{"compound": "monoclinic Cd5ZnO6(010) surface", "space_group": "C2/m, No. 12", "system": "14.7 Å thick layer", "method": "SevenNet-0 (machine-learned potential)", "surface energy [J/m²]": 0.94}